Computed values

Formula & Space group & System & Theory & Result \\
\hline
SrTaSbO$_6$ & P-31c & mobile electrons & r²SCAN + spin-orbit coupling & Seebeck coefficient at 300 K (doping 1e+18 per cm³) -578 μV/K; Seebeck coefficient at 300 K (doping 1e+19 per cm³) -380 μV/K; Seebeck coefficient at 300 K (doping 1e+20 per cm³) -182 μV/K; Seebeck coefficient at 300 K (doping 1e+21 per cm³) -30 μV/K \\
Rb$_2$LiAlBi$_2$ & Ibam & mobile electrons & HSE06 + spin-orbit coupling & Seebeck coefficient at 300 K (doping 1e+18 per cm³) -192 μV/K; Seebeck coefficient at 300 K (doping 1e+19 per cm³) -65 μV/K; Seebeck coefficient at 300 K (doping 1e+20 per cm³) -108 μV/K; Seebeck coefficient at 300 K (doping 1e+21 per cm³) -75 μV/K \\
Cu3NbSe3S & R3m & holes & HSE06 + spin-orbit coupling & Seebeck coefficient at 300 K (doping 1e+18 per cm³) 449 μV/K; Seebeck coefficient at 300 K (doping 1e+19 per cm³) 258 μV/K; Seebeck coefficient at 300 K (doping 1e+20 per cm³) 130 μV/K; Seebeck coefficient at 300 K (doping 1e+21 per cm³) 64 μV/K \\
NaCdAs & Pnma & mobile electrons & HSE06 + spin-orbit coupling & Seebeck coefficient at 300 K (doping 1e+18 per cm³) -89 μV/K; Seebeck coefficient at 300 K (doping 1e+19 per cm³) -35 μV/K \\